When the Ca0.5Pb0.5SnO3–La0.5Bi0.5InO3 heterointerface (substrate: La0.5Bi0.5InO3(001)) is calculated with a dielectric-dependent hybrid+SOC (remark: this method failed a lab check: barrier for electrons), the ΔEc (second layer relative to the first layer) is 0.884 eV.
We ran HSE06+SOC on the Si0.75Ge0.25–Si heterointerface (substrate: Si0.75Ge0.25(001)) and found that its ΔEc (second layer relative to the first layer) is -0.202 eV, its ΔEv (first layer relative to the second layer) is 0.143 eV, its calculated Eg(first layer) is 1.02 eV and its calculated Eg(second layer) is 0.961 eV. Experimentally, the interface of Si with Si0.75Ge0.25 has a conduction band offset of 20 meV (Si0.75Ge0.25's edge is the higher, film, SiGe compressively strained on unstrained Si, type II, heavily doped, uncertainty at least 60 meV, X-ray photoelectron spectroscopy). Experimentally, the interface of Si0.75Ge0.25 with Si has a valence band offset of 0.13 eV (Si0.75Ge0.25's edge is the higher).
We ran HSE06+SOC on the In0.375Al0.625Sb–InAs heterointerface (substrate: InAs(001)) and found that its ΔEc (second layer relative to the first layer) is -1.352 eV, its ΔEv (first layer relative to the second layer) is 0.508 eV, its calculated Eg(first layer) is 1.144 eV and its calculated Eg(second layer) is 0.300 eV.
When the Hg0.3125Cd0.6875S0.75Se0.25–MgS0.625Te0.375 heterointerface (substrate: Zn0.1875Mg0.8125Se(001)) is calculated with HSE06+SOC, the ΔEc (second layer relative to the first layer) is 1.830 eV, the ΔEv (first layer relative to the second layer) is -0.355 eV, the calculated Eg(first layer) is 1.251 eV and the calculated Eg(second layer) is 2.725 eV.